First-principles data

Ba2AlTaO6 in P4/mmm by PBEsol (remark: doubtful) -> m_h* (harmonic average over directions) 1.400 mₑ
P4132 Nb3Al2C(110) on Fm-3m Cu(110), fit 2 by r2SCAN+rVV10 -> interface separation energy 3.54 J/m^2, shortest distance across the interface 2.28 Å, ΔΦ (Nb3Al2C relative to Cu) -0.539 eV
magnesium cobalt chromium oxide MgCoCr4O8 in I-4m2 by r2SCAN -> mean combined spin moment of each Co atom and the polarization it induces 2.89 μB, mean combined spin moment of each Cr atom and the polarization it induces 2.91 μB
tantalum platinum nitride Ta3PtN in Pmmm by PBEsol -> formation energy per atom -0.71 eV/atom
In(SH)S in Pmn21 by r2SCAN -> Pugh's ratio B/G 2.19, longitudinal acoustic velocity 4.57 km/s, transverse sound velocity 2.43 km/s, mean sound velocity v_m 2.72 km/s, Debye temperature T_D 306 K, theoretical minimum κ_L 0.75 W/(m·K)
O3-type NaCrS2 in R-3m by r2SCAN and HSE06 -> frequency of the strongest IR mode 296 cm⁻¹, integrated molar absorption coefficient of the strongest IR band 957 km/mol, combined IR intensity of all vibrational modes 1249 km/mol, highest polar longitudinal optical phonon frequency 369 cm⁻¹
Tl2RhW3O12 in C2/m by r2SCAN -> DOS(E_F) (with SOC) 0.04 per eV per atom
LaFe2Ga8 intermetallic in Pbam by r2SCAN -> distance between the nearest iron and gallium atoms 2.33 Å, Ga–Ga nearest-neighbor distance 2.65 Å, distance between the nearest lanthanum and gallium atoms 3.15 Å
zinc aluminum telluride ZnAl2Te4 in I-4 by r2SCAN+rVV10 -> computed minimum direct band gap 2.19 eV
bismuth gallium oxide BiGaO3 in R3c by r2SCAN+SOC -> r2SCAN band gap with spin-orbit coupling 3.16 eV
Pd3Se2 in R32 by r2SCAN -> plasma frequency 3.4 eV, rms Fermi velocity √⟨v_F²⟩ 0.48 ×10⁶ m/s, spin-summed Fermi-level DOS 0.37 per eV per atom, dimensionless electron–phonon coupling (EPC) strength λ 0.25, transport e-ph coupling strength (λ_tr) 0.26, phonon energy at which the cumulative transport electron-phonon coupling reaches half its total 15 meV
TiO2(100) [P42/mnm] deposited on rhombohedral Ba2PCl(10-14) by r2SCAN+rVV10 -> interface separation energy 1.01 J/m^2, shortest distance across the interface 2.43 Å, dipole-induced potential shift at the interface 2.67 eV
C40 WSi2, calculated at 600 K by r2SCAN -> median heat-carrier MFP 31 nm, median velocity of the phonons responsible for heat conduction 3.7 km/s, median τ of heat-carrying phonons 7.6 ps
GaN(10-10) covered by ErH2 by r2SCAN with HSE06 band edges (remark: this method failed its lab check; 4f levels left out) -> φ_Bn 0.79 eV, φ_Bp 2.36 eV
barium strontium silver sulfide BaSrAg4S4 in C2/m by PBEsol -> bulk modulus K 64 GPa
tantalum niobium gallium carbide TaNb3Ga2C2 in P3m1 by r2SCAN -> optical reflectivity R at 450 nm 48 %, optical reflectivity R at 550 nm 47 %, optical reflectivity R at 633 nm 47 %, optical reflectivity R at 650 nm 47 %
Ti2MnIr2ZnAl2 in P-4m2 by r2SCAN -> mean atoms-in-molecules (AIM) charge on Ti 1.45 e, mean atoms-in-molecules (AIM) charge on Mn -0.45 e, mean atoms-in-molecules (AIM) charge on Ir -2.98 e, mean atoms-in-molecules (AIM) charge on Zn -0.30 e, mean atoms-in-molecules (AIM) charge on Al 1.91 e
Tl2Sb4S in P-3m1 by r2SCAN+rVV10 -> density ρ 6.94 g cm⁻³, energy above the convex hull of competing phases 27 meV per atom, E_coh 2.86 eV/atom, Fermi-level density of states 0.11 per eV per atom
R-3 Mo3Te4(10-11) on P42/nmc ZrO2(001) by r2SCAN+rVV10 (remark: this method failed a lab check: work of separation) -> interface separation energy 0.603 J/m^2
RbPd(SO4)2 in C2/m by r2SCAN -> conduction-band effective mass along b 0.82 mₑ, effective mass of electrons along the crystallographic a axis 5.8 mₑ
aluminum arsenide AlAs, at a pressure of 4.5 GPa by PBEsol (remark: doubtful) -> average linear CTE at room temperature 1.692 10⁻⁶/K [experiment: AlAs (F-43m) at ambient pressure: linear thermal expansion coefficient = 5.2 10⁻⁶/K (300 K)]
CaBiO(CO3)F in Pcca, hole carriers by HSE06+SOC (remark: The holes are so heavy that they may hop rather than move in bands, which the calculation assumes) -> maximum power factor per unit relaxation time (PF/τ) at room temperature 12 ×10¹⁰ W/(m K² s), maximum power factor per unit relaxation time (PF/τ) at 600 K 9.5 ×10¹⁰ W/(m K² s), maximum power factor per unit relaxation time (PF/τ) at 900 K 7.1 ×10¹⁰ W/(m K² s)
LiLa2CuO2Te2 in P-4m2 by r2SCAN+SOC -> r2SCAN band gap with spin-orbit coupling 1.87 eV
(001)-oriented HfNBr surface in Pmmn, outermost layer Br, subsurface Hf by r2SCAN+rVV10 -> cleavage energy 15.2 meV Å⁻², tensile surface stress τ averaged over in-plane directions 0.0 N/m